At the r2SCAN+D3(BJ) level, monoclinic Mo3WReS9Te (Cm, no. 8) (remark: another spin order may be lower) shows a magnetic moment of 0.61 μB per formula unit.
At the SCAN+rVV10 level, orthorhombic FeCo3Pd (Imm2, no. 44) (remark: another spin order may be lower) shows a magnetic moment of 8.71 μB/formula unit.
At the WC level, MnNi2Al3 (P4/mmm) shows a total magnetic moment of 0.00 μB/formula unit.
At the r2SCAN+rVV10 level, monoclinic AgCuGa2Te2Se2 (C2, no. 5) shows a total spin moment of 0.00 μB per formula unit.
At the r2SCAN+rVV10 level, orthorhombic Rb2MnTe2 (Ibam, no. 72) (remark: other calculations of this phase find no net moment) shows a net magnetic moment per formula unit of 5.0 μB.
According to r2SCAN meta-GGA, tetragonal FeTl2 (I4_1/amd, no. 141) (remark: another spin order may be lower) has a total spin moment of 2.64 μB per formula unit.
According to r2SCAN meta-GGA, tetragonal NbCo3Ga2 (P4/mmm, no. 123) has a magnetic moment of 0.00 μB per formula unit.
At the r2SCAN meta-GGA level, trigonal NbAuSn2 (P3_1, no. 144) shows a net moment per formula unit of 0.00 μB.
According to r2SCAN meta-GGA, rhombohedral Mg2Ni3Zn (R-3m, no. 166) has a magnetic moment of 0.00 μB per formula unit.
According to r2SCAN meta-GGA, NaLaAl4Si4 (P-3m1) has a magnetic moment of 0.00 μB/formula unit.
According to r2SCAN+rVV10, Mg2Pt3In (Cmmm) has a total spin moment of 0.00 μB/formula unit.
According to r2SCAN meta-GGA, tetragonal BaMg4Tl2 (P4_2/mnm, no. 136) has a magnetic moment of 0.00 μB/formula unit.
According to r2SCAN+rVV10, orthorhombic Mg5N3 (Cmcm, no. 63) (remark: the magnetic order is undecided) has a net magnetic moment of 0.8 μB per formula unit.
According to r2SCAN meta-GGA, orthorhombic Nb2PdSn2 (Pma2, no. 28) has a total spin moment per formula unit of 0.00 μB.
According to DFT-LDA, HfVS4 (P-3m1) (remark: another spin order may be lower) has a magnetic moment per formula unit of 0.96 μB.
According to r2SCAN+rVV10, rhombohedral Pt17Ag8Ge3 (R32, no. 155) has a magnetic moment of 0.00 μB per formula unit.
At the HSE06 hybrid DFT level, orthorhombic NaCoF3 (Cmcm, no. 63) (remark: other calculations of this phase find no net moment) shows a magnetic moment of 3.0 μB per formula unit.
At the DFT-LDA level, orthorhombic MnCu3Te2Se2 (Cmm2, no. 35) (remark: another spin order may be lower) shows a net magnetic moment of 2.05 μB per formula unit.
According to r2SCAN+rVV10, CsYCuSe3 (Cmcm) (remark: the magnetic order is undecided) has a magnetic moment of 0.00 μB per formula unit.
At the r2SCAN+rVV10 level, hexagonal Cs2CaScI6 (P6_3/mmc, no. 194) shows a total magnetic moment of 0.00 μB per formula unit.
According to DFT (PBEsol), FePt (Fddd) (remark: another spin order may be lower) has a net moment of 3.23 μB/formula unit.
At the PBE0 level, orthorhombic SrZn2O3 (Cmc2_1, no. 36) shows a total magnetic moment of 0.00 μB/formula unit.
At the DFT-LDA level, PdCo6AgIn4 (Pmm2) (remark: another spin order may be lower) shows a net magnetic moment of 6.99 μB/formula unit.
At the r2SCAN+rVV10 level, monoclinic Sb2Se3 (P2_1/m, no. 11) shows a net moment of 0.00 μB per formula unit.
At the r2SCAN+rVV10 level, trigonal Cs2Sn(NH2)6 (P-3, no. 147) shows a net magnetic moment of 0.00 μB per formula unit.
At the LDA (VWN) level, trigonal TiCo6Si3Ge3 (P3m1, no. 156) shows a magnetic moment of 0.00 μB per formula unit.
At the r2SCAN meta-GGA level, orthorhombic Fe3CoP2 (Pmc2_1, no. 26) shows a total spin moment of 5.08 μB per formula unit.
According to WC, cubic Fe3Ge (Pm-3m, no. 221) has a total magnetic moment per formula unit of 6.23 μB.
At the r2SCAN+rVV10 level, cubic Ge(SeO3)(TeO3) (P2_13, no. 198) shows a total magnetic moment per formula unit of 0.00 μB.
According to DFT (PBEsol), tetragonal YMn2Ge2 (I4/mmm, no. 139) has a net moment of 0.00 μB/formula unit.
According to r2SCAN+rVV10, Ba3(BO3)As (P63/mmc) has a magnetic moment of 0.00 μB per formula unit.
According to HSE06 hybrid DFT, SrCu2O2 (I41/amd) has a magnetic moment of 0.00 μB per formula unit.